Computed values

GW (G₀W₀@PBEsol) predicts that Ba3P2O2Se6 (space group #164) has a calculated energy band gap of 2.4 eV. revTPSS gives HfMoS3Te (space group P3m1) (on the lattice of TiMoS3Te) a calculated energy band gap of 0.0 eV. HSE06 predicts that SiOS3 (space group #1) has a calculated energy band gap of 3.9 eV. HSE06 predicts that InGaNAs (space group Pmc21) has a calculated energy band gap of 0.4 eV. r2SCAN predicts that Pt6ZrSc (space group #166) has a calculated energy band gap of 0.0 eV. HISS+SOC gives a (110)-oriented surface of AuPtTi (space group #107) (thickness t = 7.1 Å) a calculated energy band gap of 0.0 eV. HSE06 gives ZnSnWO6 (space group P-31c) a calculated energy band gap of 3.9 eV. r2SCAN+rVV10 predicts that RbY5Po8 (space group C2/m) has a calculated energy band gap of 0.9 eV. HSE06 gives UAgKS3 (space group #63) a calculated energy band gap of 2.2 eV. r2SCAN+D3(BJ)-ATM predicts that ZnRh2Sr (space group #166) has a calculated energy band gap of 0.0 eV. HSE06 predicts that W3ZrK2O12 (space group #166) has a calculated energy band gap of 4.0 eV. HSE06 gives CuTi6Te2 (space group #189) a calculated energy band gap of 0.0 eV. r2SCANh gives Ga2Na2GeS6 (space group #43) (with r2SCAN cell and atomic positions) a calculated energy band gap of 3.9 eV. In experiments on it, the band gap is 3.29 eV (orthorhombic). PBEsol predicts that PbPtYLi (space group #216) has a calculated energy band gap of 0.3 eV. HSE06 gives PuYBr6 (space group #5) a calculated energy band gap of 3.5 eV. DD-RSH-CAM predicts that GeI3 (space group R-3) has a calculated energy band gap of 3.8 eV. HSE12s gives a sheet of Mn2SSe2 (two layers, turned 180°, Se over S) a calculated energy band gap of 0.0 eV. r2SCAN+rVV10 predicts that Mo2WTe2Se4 (space group #156) has a calculated energy band gap of 0.6 eV. G0W0 with spin-orbit coupling gives AlGaZnCdSbAsS2 (space group #4) a calculated energy band gap of 2.2 eV. r2SCAN predicts that BiInNa2I6 (space group #146) (ε_biax = -1% in the (0001) plane) has a calculated energy band gap of 1.7 eV. r2SCAN gives CuPd3Ge2 (space group #72) a calculated energy band gap of 0.0 eV. HSE06 predicts that Cs2CaPuI6 (space group Fm-3m) has a calculated energy band gap of 1.6 eV. HSE06 gives GdI3·9H2O (space group Pmmn) a calculated energy band gap of 5.3 eV. r2SCAN predicts that IrNi9Ge2 (space group #123) has a calculated energy band gap of 0.0 eV. r2SCAN gives LaPtAuSn2 (space group P21/m) a calculated energy band gap of 0.0 eV. r2SCAN+rVV10 gives BiCuTe2 (space group P2/m) a calculated energy band gap of 0.1 eV. r2SCAN+rVV10 gives GdNa3Br6 (space group #14) a calculated energy band gap of 3.4 eV. HSE03 gives AlGa2As3 (space group #119) (under 1 GPa pressure) a calculated energy band gap of 1.7 eV. HSE06 predicts that FeInGaF6 (space group C2) has a calculated energy band gap of 3.6 eV. HSE06 predicts that CsScInCl6 (space group P312) has a calculated energy band gap of 1.0 eV. RS-DDH predicts that zircon-type LuPO4 (space group I41/amd) has a calculated energy band gap of 9.2 eV. In the lab, LuPO4 (I41/amd) shows a band gap of 8.3 eV. PBEsol predicts that a (010)-oriented surface of RuLaSi2 (space group #11) (thickness t = 4.1 Å) has a calculated energy band gap of 0.0 eV.